First-principles data

Crystal  Space group  Method  Conventional cell volume (6 atoms) [Å³]
Zr2ZnAgIn2  P-6m2  HSE06  120.8